Calculated properties

Crystal	Symmetry	Case	Theory	Remark	Result
strontium calcium osmium oxide (Sr₂CaOsO₆)	P2₁/c	-	r²SCAN	-	Os spin moment magnitude (with SOC) 0.82 μ_B
ScAu₄Zn₃ intermetallic	P4/mmm	neutral zinc-site vacancy (site 3 of 3), relative to the pure elements, supercell of 32 atoms	OFR2	doubtful: it includes the strain energy of another functional's geometry	defect formation energy 0.61 eV
strontium europium protactinium oxide (Sr₂EuPaO₆)	C2/m	-	r2SCAN shifted to the HSE06 gap	-	refractive index along a* (λ = 589 nm) 1.88; refractive index at 589 nm for light polarized along b 1.91; refractive index along the c axis at 589 nm 1.93
YScO₂Se	P2₁/m	oxygen-site vacancy, Wyck. 2e, frac. coords [0.97, 0.25, 0.1]	r2SCAN with HSE06 band edges	further charges may be stable	zero-phonon energy for hole capture at a centre of charge +1 1.87 eV; avg. phonon energy (h⁺ capture at q = +1) 44 meV; classical barrier for nonradiative hole capture in charge state +1 0.11 eV
barium strontium gold antimonide (BaSrAuSb)	F4̄3m	free carriers (electrons)	HSE06 + SOC	-	thermoelectric power at 600 K and a carrier density of 1e+18 cm⁻³ -591 μV K⁻¹; thermoelectric power at 600 K and a carrier density of 1e+19 cm⁻³ -395 μV K⁻¹; thermoelectric power at 600 K and a carrier density of 1e+20 cm⁻³ -209 μV K⁻¹; thermoelectric power at 600 K and a carrier density of 1e+21 cm⁻³ -86 μV K⁻¹
magnesium platinum zinc silicide (MgPt₂Zn₃Si₂)	P3m1	-	r²SCAN	-	electric field gradient Vzz at Mg -0.44 ×10²¹ V/m²; asymmetry parameter η of the Mg EFG tensor 0.00; modulus of the magnesium nuclear quadrupole coupling e²Qq/h 2.12 MHz; highest nuclear quadrupole resonance frequency of magnesium 0.637 MHz
LiPaAsN	P4/nmm	-	r²SCAN	-	effective mass of conduction electrons within the a–b plane 0.64 m₀
Al₄CO₄ (aluminum tetraoxycarbide)	Cmc2₁	oxygen-on-carbon antisite defect	r2SCAN with HSE06 band edges	-	number of unpaired electrons (q = +2) 0.00; number of unpaired electrons (q = +1) 1; number of unpaired electrons (q = 0) 0.00; number of unpaired electrons (q = -1) 1
AgAu4Al	Cmmm	-	r²SCAN	-	ε′(633 nm) -16; Im(ε) at 633 nm 9.2
lanthanum aluminum silicide (La₂AlSi)	Amm2	-	PET-OMat-S (machine-learned potential)	-	G_Hill 32.43 GPa; Young's modulus (Voigt–Reuss–Hill average) 80.55 GPa; Poisson's ratio (Voigt–Reuss–Hill average) 0.242; longitudinal sound velocity vl (polycrystalline) 4.341 km s⁻¹; transverse sound velocity vt of the polycrystalline aggregate 2.532 km s⁻¹; Debye temperature derived from elastic moduli 277.6 K
monoclinic CuAl (101̄) on top of hexagonal ZrB₂ (101̄1)	-	-	r2SCAN+rVV10	-	W_sep 2.98 J/m2; shortest nearest-neighbour distance across the interface 1.97 Å; work function difference (CuAl minus ZrB₂) 0.150 eV
NbPtGa2	P4/mmm	-	r²SCAN	-	DOS(EF) (with SOC) 0.47 per eV per atom
scandium aluminum oxide (Sc₆Al₂O)	Fm3̄m	(111) surface, outermost layer Sc₃Al, subsurface Sc₃Al	r²SCAN	-	work function φ 3.68 eV
an amorphous solid of 65.0% SiO2, 5.0% B2O3, 17.6% Na2O, 7.5% CaO, 4.9% MgO by moles	-	-	r2SCAN+rVV10	a learned potential made the glass	harmonic phonon specific heat at 100 K 0.339 J/g·K; harmonic phonon specific heat at 150 K 0.500 J/g·K; harmonic phonon specific heat at 200 K 0.625 J/g·K; harmonic phonon specific heat at 250 K 0.726 J/g·K; harmonic phonon specific heat at 300 K 0.808 J/g·K; harmonic phonon specific heat at 400 K 0.931 J/g·K
ordered CdSe₀.₂₅S₀.₇₅	R3m	-	r2SCAN+rVV10	-	maximum phonon wavenumber 298 cm-1; mean phonon frequency 162 cm-1; TD derived from the average phonon frequency 310 K; widest gap in the phonon density of states 34 cm-1; ZPVE 30.1 meV atom⁻¹; cv at 298 K 0.299 J/g·K
Ac₄SiGeI₄	P2/m	+2.4% (001) biaxial strain	rev-vdW-DF2	-	strain-induced change in total energy 8.247 meV atom⁻¹; half-trace of the in-plane stress tensor (compression negative) 1.334 GPa
Ti3NbC2P2	P3m1	-	r²SCAN	-	N_3d(EF) of Ti in states/(eV·Ti atom) 0.61; N_4d(EF) of Nb in states/(eV·Nb atom) 0.71; N_2p(EF) of C in states/(eV·C atom) 0.081; N_3p(EF) of P in states/(eV·P atom) 0.16
Ti₆BSe₂	P6̄2m	-	r²SCAN	-	N_3d(EF) of Ti in states/(eV·Ti atom) 1.05; N_2p(EF) of B in states/(eV·B atom) 0.11; N_4p(EF) of Se in states/(eV·Se atom) 0.053
rhenium cobalt boride (ReCoB)	Pnma	-	r²SCAN	-	modulus of elasticity in shear 148 GPa; Young's modulus 393 GPa; transverse contraction ratio 0.32; mass density 14.5 g/cm3; hydrostatic bulk modulus 374 GPa; A^U 2.1
barium niobium oxide (Ba₇Nb₆O₂₁)	R3̄m	-	r²SCAN	-	N_5d(EF) of Ba in states/(eV·Ba atom) 0.017; N_4d(EF) of Nb in states/(eV·Nb atom) 0.57; N_2p(EF) of O in states/(eV·O atom) 0.028
Zr2PdAl	P4/mmm	Hf substituting for Zr, 1 in 16	GGA-PBEsol	-	electronic density of states near the Fermi level (within about 0.4 eV) 0.737 states/eV per atom
TiV₂W₅ intermetallic	I4/mmm	-	r²SCAN	-	average Bader charge of Ti 1.19 e; average Bader charge of V 0.77 e; average Bader charge of W -0.55 e
Hf₂TaAl intermetallic	P4/mmm	-	r²SCAN	-	color coordinate L* 74; redness (a*) 2; CIELAB yellow-blue coordinate b* -5; chroma (C*ab) 5
strontium indium aluminum germanide (SrInAlGe₂)	P3m1	-	r²SCAN	-	average volume per atom 25.0 Å³/atom